Computed values

Na3GaP2 (sodium gallium phosphide) in #72; DFT (r2SCAN); elastic stiffness constant C44 10.5 GPa; elastic stiffness constant C55 22.1 GPa; elastic stiffness constant C66 25.6 GPa
AgCuMg3PtY3 in #174; DFT (r2SCAN); mean atomic volume 22.1 Å³ per atom
HgNi2S3 (mercury nickel sulfide) in #164; hybrid DFT (HSE06); theoretical Eg^SOC 0.00 eV
K6TiF12 (potassium titanium fluoride) in #148; DFT (r2SCAN); K 3p orbital occupancy per atom 6.0; centroid of the occupied K 3p PDOS (EF = 0) -10.51 eV; Ti 3d orbital occupancy per atom 1.7; centroid of the occupied Ti 3d PDOS (EF = 0) -4.38 eV; F 2p orbital occupancy per atom 5.6; centroid of the occupied F 2p PDOS (EF = 0) -2.48 eV
hexagonal Cu5Yb in #191; DFT (r2SCAN); optical reflectivity R at 450 nm 57 %; optical reflectivity R at 550 nm 65 %; optical reflectivity R at 633 nm 70 %; optical reflectivity R at 650 nm 73 %
Sc2CoSi (scandium cobalt silicide) in #38; DFT (r2SCAN); Sc 3d projected DOS at the Fermi level (states/eV per Sc atom) 0.50; Co 3d projected DOS at the Fermi level (states/eV per Co atom) 0.67; Si 3p projected DOS at the Fermi level (states/eV per Si atom) 0.33
intermetallic LaNi2ZnAl4 in #71; DFT (r2SCAN); plasma frequency ωp 4.64 eV; root-mean-square Fermi velocity 6.16 ×10⁵ m/s; figure of merit ρ0λ 15.4 ×10⁻¹⁶ Ω m²; smallest principal plasma frequency 3.98 eV; plasma frequency along the direction where it is highest 5.26 eV; ρ0λ along the best axis 12.2 ×10⁻¹⁶ Ω m²
Pt(111) on HfO2(001) (baddeleyite structure); r²SCAN+rVV10 with HSE06 band edges; φBn 2.38 eV [lab value: Pt on HfO2: Schottky barrier for electrons = 3.3 eV (film, from band gap minus valence band offset, XPS)]